Simulation summary

1. K3MgCoBiO6 (space group C2, No. 5): r²SCAN cell volume 326.2 Å³, number of atoms in the cell 24, volume per atom 13.59 Å³
2. tantalum monosulfide (space group P-6m2, No. 187): MACE-MPA-0 (machine-learned potential) cell volume (2 atoms) 30.90 Å³, volume per atom 15.45 Å³
3. L12 FeNi3 (space group Pm-3m): r²SCAN cell volume 43.40 Å³, number of formula units Z 1, volume per atom 10.85 Å³
4. ruthenium mercury carbide Ru3HgC (space group Pm-3m, No. 221): GGA-PBE cell volume 68.99 Å³, number of atoms in the cell 5, volume per atom 13.80 Å³
5. intermetallic Cd8Al (space group I4/mmm, No. 139): r²SCAN cell volume (Z = 2) 382.2 Å³, volume per atom 21.23 Å³
6. Cu3AsS4 (space group Pmn21): PET-OMAD-S (machine-learned potential) cell volume 283.8 Å³, number of formula units Z 2, volume per atom 17.74 Å³
7. LaCoBN (space group P4/nmm, No. 129): r2SCAN+rVV10 cell volume 101.2 Å³, number of formula units Z 2
8. magnesium yttrium zinc germanide MgYZnGe2 (space group P3m1, No. 156): WC cell volume 104.8 Å³, number of formula units Z 1, volume per atom 20.96 Å³